Computed values

Ga4PbSb2Te [I-42m]; r2SCAN+rVV10; cell volume (16 atoms) 473.3 Å³; volume per atom 29.58 Å³
CrCs2ClBr5 [I4mm, no. 107]; r2SCAN meta-GGA; cell volume 598.6 Å³; number of formula units Z 2
BiSbSe2Te [R3m]; PBE+D3(BJ); cell volume (hexagonal axes) 432.8 Å³; number of formula units Z 3
TcSrO3 [C2/m, no. 12]; r2SCAN+rVV10; cell volume 296.5 Å³; number of formula units Z 4; volume per atom 14.83 Å³